rhombohedral AlB6O18ScSr6(11-20) surface in R-3 by r2SCAN meta-GGA (remark: about 2.2 eV more on a face of like energy) → surface EA (semi-local DFT) -1.09 eV, surface ionization energy (IE) calculated with a semilocal XC functional 4.29 eV
monoclinic O6Pb3Te(111) surface in C2/m by r2SCAN+rVV10 (remark: a learned potential puts a cut that couldn't be used 0.10 J/m² lower) → surface EA (semi-local DFT) 3.21 eV, surface ionization energy (IE) calculated with a semilocal XC functional 5.41 eV
YSbSe3 in P21/m, (001) surface by r2SCAN+rVV10 → surface EA (semi-local DFT) 4.57 eV, surface ionization energy (IE) calculated with a semilocal XC functional 5.53 eV
orthorhombic BaCdO6Se2(410) surface in Pnma by r2SCAN meta-GGA (remark: about 0.6 eV less on a face of like energy) → surface EA (semi-local DFT) 2.95 eV, surface ionization energy (IE) calculated with a semilocal XC functional 6.66 eV
triclinic Ag2AsCuO4(011) surface in P1 by r2SCAN+rVV10 → surface EA (semi-local DFT) 4.90 eV, surface ionization energy (IE) calculated with a semilocal XC functional 5.21 eV